Simulation summary

Cs2RbCa2F7 (space group I4/mmm) by r2SCAN meta-GGA => cesium electric field gradient (V_zz) -2.45 ×10²¹ V/m², EFG asymmetry parameter η at the Cs site 0.00, unsigned quadrupole coupling constant (QCC) of Cs 0.204 MHz, Cs NQR frequency ν_NQR (highest line) 0.044 MHz, rubidium electric field gradient (V_zz) 0.36 ×10²¹ V/m², EFG asymmetry parameter η at the Rb site 0.00
C-type iron(III) metaphosphate by r2SCAN+U => ρ_calc 3.05 g/cc, signed distance to the hull of all other phases (positive above) -67 meV atom⁻¹ [observed: FeP3O9 (amorphous): density 2.8 g/cm³ (melt-quenched glass)]
TlYCu2F8 (space group I422) by r2SCAN meta-GGA => cell volume per atom 14.3 Å³/atom
Ca5PdAg4 (space group P4/mmm), uniaxially strained by +0.5% along [100] by rev-vdW-DF2 => electronic DOS in a window of about ±0.2 eV centered on the Fermi energy 0.601 states/eV per atom
MnGe13Si17P (space group Pm) by r2SCAN meta-GGA => energy offset ΔE to the next same-spin valence band 0.00 eV
Zn2CoO4 (space group P4_122) by HSE06 hybrid DFT => computed minimum direct band gap 2.31 eV
LaPt4In (space group F-43m) by PBEsol + SOC => unscreened plasma energy ħω_pl 2.9 eV, v_F,rms 0.36 ×10⁶ m/s, D(E_F) including both spins 0.46 per eV per atom, electron–phonon mass-enhancement parameter λ 0.73, electron–phonon transport coupling constant λ_tr 0.72, phonon energy at which the cumulative transport electron-phonon coupling reaches half its total 5.7 meV
Sr2HfIrO6 (space group C2/m) by r2SCAN meta-GGA => spontaneous magnetization 0.090 T, Fermi-level spin polarization -100 %
NaCHN4·H2O (space group Pmma) by r2SCAN+rVV10 => convex hull distance ΔE_hull 197 meV atom⁻¹, cohesive energy 4.21 eV atom⁻¹, ρ_calc 1.82 g/cc
RhBiS2 (space group R-3m) by optB86b-vdW (remark: doubtful: it includes the strain energy of another functional's geometry) => enthalpy of formation -0.49 eV atom⁻¹
BiSnSbO6 (space group P312), point defect V_Sn, growth conditions most conducive to defect formation by r2SCAN with HSE06 band edges (remark: further charges may be stable) => formation energy E_f of the defect with charge +1 for a Fermi level at the top of the valence band 6.08 eV, formation energy E_f of the defect with charge 0 for a Fermi level at the top of the valence band 6.73 eV, formation energy E_f of the defect with charge -1 for a Fermi level at the top of the valence band 7.24 eV, formation energy E_f of the defect with charge -2 for a Fermi level at the top of the valence band 8.18 eV, formation energy E_f of the defect with charge -4 for a Fermi level at the top of the valence band 10.20 eV
ordered PbS0.8Te0.2 (space group R-3m) by PBE0 => cell volume per atom 28.1 Å³/atom
stannous oxide (space group Pca2_1), p-type conduction by HSE06 + SOC => Seebeck coefficient at 600 K and a carrier concentration of 1e+18 cm⁻³ 620 uV/K, Seebeck coefficient at 600 K and a carrier concentration of 1e+19 cm⁻³ 422 uV/K, Seebeck coefficient at 600 K and a carrier concentration of 1e+20 cm⁻³ 230 uV/K, Seebeck coefficient at 600 K and a carrier concentration of 1e+21 cm⁻³ 74 uV/K
CsTlZnCl4 (space group P2_1/m) by r2SCAN+rVV10 shifted to the HSE06 gap => direct absorption onset at α = 1 μm⁻¹ 4.85 eV, computed excess of the optical onset over the energy gap 0.05 eV, direct absorption onset at α = 10 μm⁻¹ 5.66 eV, direct absorption coefficient at 589 nm 0.00 per μm, photovoltaic efficiency limit of a 0.5 μm film from direct optical transitions 0.0 %
CsNiF3 (space group R-3m) by r2SCAN+U and HSE06 => highest polar LO phonon frequency 460 cm-1
CsNaMoO4·2H2O (space group P212121) by r2SCAN + SOC => spin splitting of the valence band 7 meV, spin splitting of the conduction band 0.00 meV
CaCu (space group R-3m) by r2SCAN meta-GGA => ρ_calc 3.244 g/cc, average nearest-neighbor distance ⟨d_NN⟩ 2.710 angstrom, a-axis length 4.138 angstrom, c-axis lattice parameter 21.46 angstrom, average Ca-site bond length (6 nearest neighbors) 3.037 angstrom [observed: CaCu (α, Pnma): density 3.52 g/cm³ (X-ray diffraction)]
LaPt2Ga5 (space group Immm) by r2SCAN meta-GGA (remark: metallic, and in good metals electrons carry most of the heat) => bulk/shear modulus ratio 2.37, longitudinal speed of sound 4.12 km s⁻¹, transverse acoustic velocity 2.14 km s⁻¹, Debye velocity 2.40 km s⁻¹, characteristic Debye temperature Θ 269 K, minimum lattice thermal conductivity 0.67 W m⁻¹ K⁻¹
CrFe5 (space group Cmmm) by r2SCAN meta-GGA => imaginary part of the dielectric constant due to interband transitions at 3 eV 18, imaginary part of the dielectric constant due to interband transitions at 5 eV 6.6
CrPSe3S (space group C2/m) by r2SCAN+rVV10 => convex hull distance ΔE_hull 12 meV atom⁻¹, cohesive energy 3.54 eV atom⁻¹, ρ_calc 4.24 g/cc
K3Sc3USe8 (space group R-3m) by r2SCAN+rVV10 => m*_DOS (electrons) 2.9 m₀, conduction band effective density of states N_c at 300 K 1.2e+20 per cm³, ΔE to next CB (same spin) 0.26 eV, separation between E_c↑ and E_c↓ 0.57 eV, effective mass of holes 1.1 m₀, m_dh* 1.1 m₀
In17.7Si9.5W6.8O66 glass by r2SCAN+rVV10 (remark: a learned potential made the glass; this method failed its lab check; its conductivities tend to be low) => AF thermal conductivity at 300 K 0.573 W m⁻¹ K⁻¹, thermal diffusivity coefficient at 300 K 0.265 mm²/s
chromium(II) orthosilicate (space group Fddd) by revPBE => spin moment of chromium 2.75 μB
NbRh4Ga5 (space group P4/mmm) by r2SCAN meta-GGA (remark: metallic, and in good metals electrons carry most of the heat) => bulk/shear modulus ratio 2.50, longitudinal speed of sound 5.49 km s⁻¹, transverse acoustic velocity 2.80 km s⁻¹, Debye velocity 3.14 km s⁻¹, characteristic Debye temperature Θ 387 K, minimum lattice thermal conductivity 1.1 W m⁻¹ K⁻¹